Computed values

Within DFT-HSE06, the (001) lutetium oxybromide surface in No. 129 (top layer Br, then Lu, from the bulk band edges) is found to have a valence band maximum below the vacuum level of 7.87 eV.
Within r²SCAN+U, the (110) V₃ZnO₈ surface in No. 45 (top layer O, then O and 2 O, from the bulk band edges) is found to have a valence band maximum below the vacuum level of 6.40 eV.
The (10-10) surface of Ge3Te2Se in P3m1 (ending in GeSe over GeTe, from the bulk band edges) was studied in DFT-HSE06, where its valence band maximum below the vacuum level equals 4.79 eV.
Within r²SCAN+rVV10, the (100) surface of Na2AuBi in Cmcm (ending in Na over AuBi, from the bulk band edges) is found to have a valence band maximum below the vacuum level of 2.44 eV.
Within DFT-HSE06, the (10-10) surface of YInO3 in P63cm (ending in O over YInO, O and YInO3, from the bulk band edges) is found to have a valence band maximum below the vacuum level of 6.21 eV.
Within DFT-r2SCAN, the (001) Nb₂P₄O₁₅ surface in No. 4 (top layer O, then 2 O, from the bulk band edges) is found to have a valence band maximum below the vacuum level of 9.01 eV.
Within DFT-HSE06, the (0001) calcium hafnate surface in No. 148 (10.1 Å thick layer) is found to have a valence band maximum below the vacuum level of 5.05 eV.
Within DFT-r2SCAN, the (100) surface of Ag2SiTe2Se in Cmc21 is found to have a valence band maximum below the vacuum level of 5.23 eV.
Within r²SCAN+rVV10, the (011) SnGa₂Se₄ surface in No. 66 (top layer 2 Se, then Ga, from the bulk band edges) is found to have a valence band maximum below the vacuum level of 5.93 eV.
Within r²SCAN+rVV10, the (100) SiTeSe surface in No. 24 is found to have a valence band maximum below the vacuum level of 5.38 eV.
the (0001) tin(IV) selenite surface in No. 147 was studied in r²SCAN+rVV10, where its valence band maximum below the vacuum level equals 6.23 eV.
the (101) Mo₂Hf₂KRbCs₂N₈ surface in No. 4 was studied in DFT-r2SCAN, where its valence band maximum below the vacuum level equals 3.23 eV.
the (001) Al₂Cu₂TeSe₃ surface in No. 5 (top layer Cu, then Te, from the bulk band edges) was studied in DFT-HSE06, where its valence band maximum below the vacuum level equals 5.62 eV.
Within HSE12, a 2D sheet of HfAg₂Cl₆ is found to have a valence band maximum below the vacuum level of 8.22 eV.
Within r²SCAN+rVV10, the (110) surface of thortveitite (scandium disilicate) in No. 12 is found to have a valence band maximum below the vacuum level of 7.51 eV.
the (011) Ga₂SrTe₂Se₂ surface in No. 66 was studied in DFT-r2SCAN, where its valence band maximum below the vacuum level equals 5.91 eV.
Within r²SCAN+rVV10, the (001) surface of dehydroxylated pyrophyllite (Al₂Si₄O₁₁) in No. 2 (top layer 2 O, then O, from the bulk band edges) is found to have a valence band maximum below the vacuum level of 7.26 eV.
Within r²SCAN+rVV10, the (110) germanium disulfide surface in No. 72 is found to have a valence band maximum below the vacuum level of 6.66 eV.
the (001) Ta₄SiSe₈ surface in No. 216 (10.3 Å thick layer) was studied in r²SCAN+SOC, where its valence band maximum below the vacuum level equals 4.47 eV.
The (111) surface of β-SrBr2 in Fm-3m was studied in DFT-r2SCAN, where its valence band maximum below the vacuum level equals 7.09 eV.
Measurements on the (110) surface of GaSb (F-43m) find a surface ionisation energy of 4.76 eV (single crystal, (110) face, photoelectric threshold). Within r²SCAN+rVV10, the (110) gallium antimonide surface is found to have a valence band maximum below the vacuum level of 4.68 eV.
The (001) surface of AlPS4 in P-42c (ending in 2 S over AlP, from the bulk band edges) was studied in DFT-HSE06, where its valence band maximum below the vacuum level equals 6.87 eV.
the (010) Bi₄S₅Se surface in No. 12 (4.0 Å thick layer) was studied in DFT-HSE06, where its valence band maximum below the vacuum level equals 6.06 eV.
the (101) C₁₂H₂₄Br₂FeN₂₄O₆ surface in No. 2 (top layer H, then HBr (out of HNBr), C, CH, 2 N (out of HN₂), 3 N (out of 4 N) and N, from the bulk band edges) was studied in DFT-HSE06, where its valence band maximum below the vacuum level equals 5.97 eV.
Within DFT-r2SCAN, the (210) warwickite MgGaO₄B surface (top layer 4 O, then B, from the bulk band edges) is found to have a valence band maximum below the vacuum level of 6.68 eV.
Within DFT-HSE06, the (103) tricalcium aluminate surface in No. 139 (top layer O, then Ca, from the bulk band edges) is found to have a valence band maximum below the vacuum level of 6.14 eV.
the (110) Al₅La₃O₁₂ surface in No. 230 was studied in DFT-r2SCAN, where its valence band maximum below the vacuum level equals 6.07 eV.
The (11-20) surface of Cd2SSe in P3m1 (6.3 Å film) was studied in DFT-r2SCAN, where its valence band maximum below the vacuum level equals 6.18 eV.
the (010) VTiO₄ surface in No. 14 (top layer 2 O, then TiV, from the bulk band edges) was studied in r²SCAN+U, where its valence band maximum below the vacuum level equals 6.84 eV.
the (010) SnBaO₂ surface in No. 14 (top layer BaSnO, then O, from the bulk band edges) was studied in DFT-HSE06, where its valence band maximum below the vacuum level equals 3.80 eV.
Within DFT-r2SCAN, the (011̄) Zr₃Y₄O₁₂ surface in No. 2 (top layer O, then O, O, O and O, from the bulk band edges) is found to have a valence band maximum below the vacuum level of 6.47 eV.
the (100) Pb₃S₂Se surface in No. 71 (4.2 Å thick layer) was studied in optPBE-vdW, where its valence band maximum below the vacuum level equals 4.94 eV.